Calculated properties

Hf2NiPd3 [P4mm] by r2SCAN => reflectance at a wavelength of 450 nm 39 %, reflectance at a wavelength of 550 nm 39 %, reflectance at a wavelength of 633 nm 40 %, reflectance at a wavelength of 650 nm 40 %
Ta5Nb6Pt [Immm] by r2SCAN => reflectance at a wavelength of 450 nm 54 %, reflectance at a wavelength of 550 nm 60 %, reflectance at a wavelength of 633 nm 63 %, reflectance at a wavelength of 650 nm 63 %
Ho2NiAs2 [P63/mmc] by r2SCAN => reflectance at a wavelength of 450 nm 38 %, reflectance at a wavelength of 550 nm 41 %, reflectance at a wavelength of 633 nm 41 %, reflectance at a wavelength of 650 nm 40 %
ZrPd3In2 [P-3m1] by r2SCAN => reflectance at a wavelength of 450 nm 42 %, reflectance at a wavelength of 550 nm 44 %, reflectance at a wavelength of 633 nm 52 %, reflectance at a wavelength of 650 nm 51 %
CaPd2Ga [P63/mmc] by r2SCAN => reflectance at a wavelength of 450 nm 48 %, reflectance at a wavelength of 550 nm 46 %, reflectance at a wavelength of 633 nm 60 %, reflectance at a wavelength of 650 nm 63 %
La3Cu11 [Immm] by r2SCAN => reflectance at a wavelength of 450 nm 52 %, reflectance at a wavelength of 550 nm 54 %, reflectance at a wavelength of 633 nm 62 %, reflectance at a wavelength of 650 nm 63 %
AuCu3-type LuPt3 by r2SCAN => reflectance at a wavelength of 450 nm 65 %, reflectance at a wavelength of 550 nm 56 %, reflectance at a wavelength of 633 nm 46 %, reflectance at a wavelength of 650 nm 46 %
Sr3In2Ge2 [Immm] by r2SCAN => reflectance at a wavelength of 450 nm 48 %, reflectance at a wavelength of 550 nm 45 %, reflectance at a wavelength of 633 nm 41 %, reflectance at a wavelength of 650 nm 41 %
MgNi4Sn6 [I-42m] by r2SCAN => reflectance at a wavelength of 450 nm 52 %, reflectance at a wavelength of 550 nm 55 %, reflectance at a wavelength of 633 nm 54 %, reflectance at a wavelength of 650 nm 54 %
TaPd6Sn [P4/mmm] by r2SCAN => reflectance at a wavelength of 450 nm 59 %, reflectance at a wavelength of 550 nm 63 %, reflectance at a wavelength of 633 nm 60 %, reflectance at a wavelength of 650 nm 61 %
InGa2Ge [R-3m] by r2SCAN => reflectance at a wavelength of 450 nm 86 %, reflectance at a wavelength of 550 nm 83 %, reflectance at a wavelength of 633 nm 79 %, reflectance at a wavelength of 650 nm 79 %
Sc2CO [C2/c] by r2SCAN => reflectance at a wavelength of 450 nm 29 %, reflectance at a wavelength of 550 nm 33 %, reflectance at a wavelength of 633 nm 32 %, reflectance at a wavelength of 650 nm 32 %